Calculated properties

BaYAgTe3 (space group Cmcm) by r2SCAN+rVV10 => field gradient Vzz (Ag) 1.46 ×10²¹ V/m², field gradient's asymmetry (Ag) 0.78, field gradient Vzz (Ba) -2.23 ×10²¹ V/m², field gradient's asymmetry (Ba) 0.02, quadrupole coupling size (Ba) 12.7 MHz, highest NQR line (Ba) 6.35 MHz
SrAl2Si2O8 (space group P-3c1) by r2SCAN => field gradient Vzz (Sr) -0.71 ×10²¹ V/m², field gradient's asymmetry (Sr) 0.00, quadrupole coupling size (Sr) 5.23 MHz, highest NQR line (Sr) 0.872 MHz, field gradient Vzz (Al) -0.95 ×10²¹ V/m², field gradient's asymmetry (Al) 0.00
Zn₃Cu₃Rh₂ (space group Pmmm) by r2SCAN => field gradient Vzz (Rh) -2.68 ×10²¹ V/m², field gradient's asymmetry (Rh) 0.74
Fe₄Hf₃Ge₂Si₂ (space group Immm) by r2SCAN => field gradient Vzz (Si) -2.57 ×10²¹ V/m², field gradient's asymmetry (Si) 0.13
AlIn₂Hf₅ (space group I4/mmm) by r2SCAN => field gradient Vzz (In) -14.5 ×10²¹ V/m², field gradient's asymmetry (In) 0.00, quadrupole coupling size (In) 271 MHz, highest NQR line (In) 45.1 MHz, field gradient Vzz (Al) -0.31 ×10²¹ V/m², field gradient's asymmetry (Al) 0.00
Ga₆NbSc₅ (space group C2/m) by r2SCAN => field gradient Vzz (Nb) 3.44 ×10²¹ V/m², field gradient's asymmetry (Nb) 0.35, quadrupole coupling size (Nb) 26.6 MHz, highest NQR line (Nb) 4.39 MHz
schafarzikite-type MgSb₂O₄ by r2SCAN => field gradient Vzz (Mg) 1.31 ×10²¹ V/m², field gradient's asymmetry (Mg) 0.06, quadrupole coupling size (Mg) 6.30 MHz, highest NQR line (Mg) 1.89 MHz, field gradient Vzz (Sb) -38.7 ×10²¹ V/m², field gradient's asymmetry (Sb) 0.16
La2NiInO6 (space group P21/c) by r2SCAN+U => field gradient Vzz (La) -12.1 ×10²¹ V/m², field gradient's asymmetry (La) 0.31, quadrupole coupling size (La) 60.3 MHz, highest NQR line (La) 12.8 MHz, field gradient Vzz (Ni) -3.20 ×10²¹ V/m², field gradient's asymmetry (Ni) 0.06
Co₃Mn (space group P4/mmm) by r2SCAN => field gradient Vzz (Mn) 0.58 ×10²¹ V/m², field gradient's asymmetry (Mn) 0.00, quadrupole coupling size (Mn) 4.61 MHz, highest NQR line (Mn) 1.38 MHz
olivine-type Ca₂SiSe₄ by r2SCAN+rVV10 => field gradient Vzz (Si) -0.44 ×10²¹ V/m², field gradient's asymmetry (Si) 0.03
Ni₁₂Co₅Fe (space group Cmmm) by r2SCAN => field gradient Vzz (Fe) 0.97 ×10²¹ V/m², field gradient's asymmetry (Fe) 0.31
Mg5Au4Al4 (space group I4/m) by r2SCAN => field gradient Vzz (Al) 1.64 ×10²¹ V/m², field gradient's asymmetry (Al) 0.24, quadrupole coupling size (Al) 5.83 MHz, highest NQR line (Al) 1.73 MHz
UNi₂Na₂Se₄ (space group P1̄) by r2SCAN => field gradient Vzz (Na) -0.31 ×10²¹ V/m², field gradient's asymmetry (Na) 0.97, quadrupole coupling size (Na) 0.768 MHz, highest NQR line (Na) 0.440 MHz, field gradient Vzz (Ni) -5.96 ×10²¹ V/m², field gradient's asymmetry (Ni) 0.69
SnZnCu₂SeS₃ (space group P1) by r2SCAN => field gradient Vzz (Se) 26.5 ×10²¹ V/m², field gradient's asymmetry (Se) 0.31
Ni2RhP (space group Cmcm) by r2SCAN => field gradient Vzz (Ni) -3.11 ×10²¹ V/m², field gradient's asymmetry (Ni) 0.57, quadrupole coupling size (Ni) 12.2 MHz, highest NQR line (Ni) 6.40 MHz, field gradient Vzz (Rh) -5.08 ×10²¹ V/m², field gradient's asymmetry (Rh) 0.53
Au₃Ag₈Pd (space group P2/m) by r2SCAN => field gradient Vzz (Pd) -1.34 ×10²¹ V/m², field gradient's asymmetry (Pd) 0.45, quadrupole coupling size (Pd) 21.4 MHz, highest NQR line (Pd) 6.18 MHz